DFT results

crystal; space group; system; functional; result
ordered Ta₀.₅Nb₀.₅C (001) surface; I4₁/amd, #141; 4.4 Å film; PBEsol+DMFT; Sommerfeld coefficient 1.832 mJ/(mol K²)
TiMn₅Co₆; Immm, #71; -; r2SCAN; "E above hull 32 meV atom⁻¹; E_coh 4.32 eV per atom; DOS(EF) 0.60 per eV per atom; bare Sommerfeld coefficient 16.9 mJ/(mol K²); density ρ 7.94 g/cc"